{"formula": "rhombohedral GeTe(112̄0)/InP(100) interface", "xc": "r2SCAN+rVV10", "work of separation per unit area [J m⁻²]": 0.957, "shortest film–substrate distance [angstrom]": 2.36, "interface dipole potential step ΔV [eV]": 0.390}
{"formula": "SrCu₂O₄", "sg": "Ibam", "xc": "r2SCAN+U", "crystallographic density D_x [g/cm^3]": 4.81, "decomposition energy (negative if stable) [meV per atom]": 9}
{"formula": "ZnMn2O4", "sg": "Fddd", "experiment": "ZnMn2O4 (hetaerolite, I41/amd): refractive index 2.34 (at 589 nm, in the basal plane), refractive index 2.14 (at 589 nm, along c)", "xc": "r2SCAN+U shifted to the HSE06 gap", "refractive index n along [100] at λ = 589 nm": 2.30, "refractive index along the b axis at 589 nm": 2.27, "index of refraction for c-polarized light (589 nm)": 2.02}
{"formula": "Cu₂ZnSnSe₃S", "sg": "P1", "case": "mobile electrons", "xc": "r2SCAN with spin–orbit coupling", "remark": "The undoped crystal's own electrons and holes change the coefficient by 10 μV/K or more up to 10¹⁸ per cm³ at 600 K and up to 10¹⁹ at 900 K, and the second set's often at heavier doping and lower temperature too. Those values hang on the gap, and on giving electrons and holes the same relaxation time. r2SCAN usually makes a gap too narrow. HSE06 gives these bands a gap of 0.86 eV", "Seebeck coefficient S at T = 600 K and doping concentration 1e+18 cm⁻³ [uV/K]": -135, "Seebeck coefficient S at T = 600 K and doping concentration 1e+19 cm⁻³ [uV/K]": -126, "Seebeck coefficient S at T = 600 K and doping concentration 1e+20 cm⁻³ [uV/K]": -106}
{"formula": "Mg₂RuGe₂", "sg": "C2/m", "xc": "r2SCAN", "Bader partial charge averaged over Mg sites [e]": 1.59, "Bader partial charge averaged over Ru sites [e]": -1.18, "Bader partial charge averaged over Ge sites [e]": -1.00}
{"formula": "Hf₂CN₄", "sg": "P3̄m1", "xc": "PBEsol", "hole effective mass (harmonic mean over directions) [mₑ]": 1.341, "Hill shear modulus [GPa]": 33.15, "Young's modulus (Voigt–Reuss–Hill average) [GPa]": 93.62, "single-crystal elastic constant C11 [GPa]": 234.7, "single-crystal elastic constant C12 [GPa]": 165.4}
{"formula": "Mn3TiO8", "sg": "P63mc", "xc": "r2SCAN with spin–orbit coupling", "magneto-crystalline anisotropy energy density K_MCA [MJ/m³]": 0.19, "magnetic anisotropy energy (MAE) [meV per magnetic atom]": 0.049, "magnetization due to electron spin [T]": 0.84}
{"formula": "La3IrSn3Ge2", "sg": "P-62m", "xc": "r2SCAN", "interband imaginary permittivity ε″ at 3 eV": 16, "interband imaginary permittivity ε″ at 5 eV": 8.4}